Simulation summary

Compound, Space group, Case, Functional, Remark, Result
ordered In₁.₇₅Ga₀.₂₅O₃, C2/c, "Gaᵢ center, at the defect's most favorable μ limit", r²SCAN with HSE06 band edges, further charges may be stable, energy of formation for net charge +3 with the electron chemical potential at the VBM -4.05 eV; energy of formation for net charge +2 with the electron chemical potential at the VBM -1.62 eV; energy of formation for net charge 0 with the electron chemical potential at the VBM 3.58 eV
SiN₁.₃₃₃ glass, -, Ruᵢ center, hybrid DFT (HSE06), this method failed its lab check in oxides; a learned potential made the glass, site-to-site spread (1σ) of the (+2/+1) transition level above the valence band maximum 0.35 eV; site-to-site spread (1σ) of the (+1/0) transition level above the valence band maximum 0.40 eV
C₁₄H₁₃AgN₂O₁₀, P1̄, -, hybrid DFT (HSE06), -, calculated bandgap 3.56 eV
K₂Ca₆Si₄O₁₅, P2/c, "V_Si center, on the 4g position, fractional coordinates 0.22, 0.21, 0.24", r²SCAN with HSE06 band edges, -, number of unpaired electrons in the +1 charge state 1; number of unpaired electrons in the 0 charge state 0.00; number of unpaired electrons in the -1 charge state 1; number of unpaired electrons in the -2 charge state 0.00; number of unpaired electrons in the -3 charge state 1; number of unpaired electrons in the -4 charge state 0.00
MnTiN₂(110) slab, I4̄2d, -, DFT (r2SCAN), -, surface ionisation energy 3.53 eV
ZrFeZn, Imma, -, DFT (r2SCAN), -, reflectance at a wavelength of 450 nm 51 %; reflectance at a wavelength of 550 nm 54 %; reflectance at a wavelength of 633 nm 54 %; reflectance at a wavelength of 650 nm 55 %
Li₂Cu₄AlSi, P4/mmm, -, DFT (r2SCAN), -, ρ 5.60 g/cm3; E_hull (compound itself excluded from the hull) 27 meV per atom; energy of cohesion 3.59 eV/atom; total DOS at the Fermi energy 0.24 per eV per atom
C₁₀H₁₀N₂NiS₈, P2₁/c, -, r²SCAN+rVV10, -, "2p-projected electron count per N site in the occupied bands 2.9; nitrogen 2p band centre (filled states only, valence band top at zero) -6.93 eV; 1s-projected electron count per H site in the occupied bands 0.6; hydrogen 1s band centre (filled states only, valence band top at zero) -5.63 eV; 3d-projected electron count per Ni site in the occupied bands 8.7; nickel 3d band centre (filled states only, valence band top at zero) -2.23 eV"
GdCoC(101) slab, P4₂/mmc, -, DFT (r2SCAN), -, E_vac − EF 2.90 eV
Sc₃MnC₄, Immm, -, DFT (r2SCAN), -, net spin moment 0.00 μB per atom
amorphous La0.7Zr0.3O1.65 on monolayer WS2, -, -, DFT (r2SCAN), a learned potential made the glass; this method failed its lab check, density of the insulating layer 5.916 g/cm3; ion-clamped dielectric constant of the insulator 4.278
Au₂CoSnS₄, I4̄2m, -, DFT (r2SCAN), -, ρ 6.766 g/cm3; average nearest-neighbor distance 2.272 Å; unit-cell edge length a 5.600 Å; lattice constant c 10.95 Å; average nearest-neighbor distance at the 4-coordinate Au site 2.484 Å